First-principles data

- Mn2CrSbO6 (P2_1/c): r2SCAN+U and HSE06 wavenumber of the highest-lying longitudinal polar phonon 757 1/cm